Computed values

Within r2SCAN, the U2PdGa3(10-10) surface (No. 194) is found to have a surface energy γ of 1.4 J/m2.
Within LDA, the (110) surface of Nb5Ge (Cmmm) is found to have a surface energy γ of 2.4 J/m2.
Within r2SCAN, the Ca2AuGa7(110) surface (No. 99) is found to have a surface energy γ of 0.9 J/m2.
the U2Mo3Si4(100) surface (No. 14) (Si-terminated, with U beneath) was studied in r2SCAN, where its surface energy γ equals 1.7 J/m2.
Within r²SCAN+rVV10, the (010) surface of Cu2CdGeTe3S (Cm) is found to have a surface energy γ of 0.6 J/m2.
The (111) surface of NiGe2 (P4/mbm) (another cut, no spin) was studied in r2SCAN, where its surface energy γ equals 0.9 J/m2.
the Sr2NiBON(110) surface (No. 129) (NSP calculation) was studied in r²SCAN+rVV10, where its surface energy γ equals 1.0 J/m2.
the HfTi5C3(010) surface (No. 12) was studied in r2SCAN, where its surface energy γ equals 2.5 J/m2.
Within r²SCAN+rVV10, the (211) surface of Sc2GaAl (Fm-3m) is found to have a surface energy γ of 1.5 J/m2.
the Zr3TiSn4O12(02-21) surface (No. 160) was studied in r2SCAN (remark: may be polar), where its surface energy γ equals 0.8 J/m2.
the La3MnAlS7(10-10) surface (No. 173) (S-terminated, with S and La beneath) was studied in r2SCAN, where its surface energy γ equals 0.8 J/m2.
Within r²SCAN+rVV10, the (100) surface of In2ThSe3 (P21/m) is found to have a surface energy γ of 0.2 J/m2.
the NaMo6Cl13(100) surface (No. 2) (Na-terminated, with Cl beneath) was studied in r²SCAN+U+rVV10, where its surface energy γ equals 0.1 J/m2.
Within r²SCAN+rVV10, the (100) surface plane of Nd2Te3 (neodymium(III) telluride) (No. 62) (Te-terminated, with Nd and Te beneath) is found to have a surface energy γ of 0.7 J/m2.
Within r2SCAN, the Y2OsGa3(20-21) surface (No. 194) is found to have a surface energy γ of 1.5 J/m2.
Within r²SCAN+rVV10, the Sr3Se2S(10-12) surface (No. 164) (Sr3Se2S-terminated, with Sr3Se2S beneath) is found to have a surface energy γ of 0.5 J/m2.
the CrRuIrGa(110) surface (No. 216) (6.3 Å thick film) was studied in BEEF-vdW (remark: not the ground state; doubtful: it includes the strain energy of another functional's geometry), where its surface energy γ equals 2.2 J/m2.
the Cs3InAs2(121) surface (No. 72) was studied in r²SCAN+rVV10, where its surface energy γ equals 0.3 J/m2.
Within r²SCAN+rVV10, the (0001) surface plane of NbS2 (niobium disulfide) (No. 186) is found to have a surface energy γ of 0.2 J/m2.
Within r2SCAN, the (01-14) surface of Ba3La2O6 (P-3m1) is found to have a surface energy γ of 0.6 J/m2.
Within r2SCAN, the ZnHf6N3(30-1) surface (No. 11) is found to have a surface energy γ of 1.7 J/m2.
Within r²SCAN+rVV10, the (023) surface of Hf4ZnN2 (Cmcm) is found to have a surface energy γ of 2.4 J/m2.
the Ga3B2P3Sb2(11-20) surface (No. 160) (7.5 Å thick film) was studied in r2SCAN, where its surface energy γ equals 0.5 J/m2.
Within HSE06, the Hf3Rh2PdGaAl2(010) surface (No. 38) (6.2 Å thick film) (remark: doubtful: it includes the strain energy of another functional's geometry) is found to have a surface energy γ of 2.4 J/m2.
the CaLaInGa(110) surface (No. 216) (5.3 Å thick film) was studied in vdW-DF (remark: doubtful: it includes the strain energy of another functional's geometry), where its surface energy γ equals 0.8 J/m2.
Within PBEsol, the Ba2HfNbO6(100) surface (No. 225) is found to have a surface energy γ of 1.2 J/m2.
the CuGaCr4Se8(100) surface (No. 216) was studied in r2SCAN, where its surface energy γ equals 0.5 J/m2.
Within r2SCAN, the Sc5TiN6(10-1) surface (No. 12) is found to have a surface energy γ of 1.4 J/m2.
the PtAuAsS2(151) surface (No. 36) was studied in r2SCAN, where its surface energy γ equals 0.6 J/m2.
The (001) surface plane of NiV2O6 (nickel metavanadate) (No. 15) (8.0 Å thick film) was studied in r2SCAN, where its surface energy γ equals 0.9 J/m2.
Within PBEsol, the Mg2Pt3Pd8(010) surface (No. 2) (11.8 Å thick film) is found to have a surface energy γ of 1.9 J/m2.
the BaAl2Se4(011) surface (No. 66) (terminated by 2 Se, with BaAl2 beneath) was studied in r²SCAN+rVV10, where its surface energy γ equals 0.3 J/m2.